Compound  Space group  Method  Result
SO2  Ima2  DFT-r2SCAN  cell volume V 532.7 Å³; number of atoms in the cell 24; volume per atom 22.19 Å³
NbZr2GeO8  P-4m2, no. 115  DFT-PBE  volume of the unit cell (12 atoms) 135.2 Å³; volume per atom 11.27 Å³